Laboratory data

CeAl4 (D1_3 type, body-centred tetragonal, I4/mmm, 10 atoms per cell, X-ray diffraction) | lab-measured | cell volume 194 Å³